First-principles data

formula; symmetry; functional; orbital-resolved DOS at E_F for La 5d (eV⁻¹ per La atom); orbital-resolved DOS at E_F for La 4f (eV⁻¹ per La atom); orbital-resolved DOS at E_F for Au 5d (eV⁻¹ per Au atom); orbital-resolved DOS at E_F for In 5s (eV⁻¹ per In atom); orbital-resolved DOS at E_F for In 5p (eV⁻¹ per In atom)
La3Mg2Au3In; Amm2, no. 38; DFT (r2SCAN); 1.07; 0.13; 0.055; 0.040; 0.71